Task: estimate the r2SCAN with HSE06 band edges result for a VPd2/AlP (001) Schottky junction (remark: this method failed its lab check).
Answer: φBn 0.79 eV and φBp 1.47 eV

Q: What does r2SCAN meta-GGA give for orthorhombic FeRh5Pt6 (Immm)?
A: The PDOS(EF) of iron 3d orbitals per eV per atom of Fe is 0.41, the PDOS(EF) of rhodium 4d orbitals per eV per atom of Rh is 1.48 and the PDOS(EF) of platinum 5d orbitals per eV per atom of Pt is 0.96.